Calculated properties

compound & space group & method & result \\
\hline
Sc₁₂MgAl₃ & P4/mmm, No. 123 & r²SCAN & mean Bader basin volume (Sc) 17.7 Å³; mean Bader basin volume (Mg) 30.5 Å³; mean Bader basin volume (Al) 37.2 Å³ \\
Na₃Mg₂NpO₆ & C2/m, No. 12 & r2SCAN+U & mean Bader basin volume (Na) 7.9 Å³; mean Bader basin volume (Mg) 4.8 Å³; mean Bader basin volume (Np) 14.9 Å³; mean Bader basin volume (O) 15.6 Å³ \\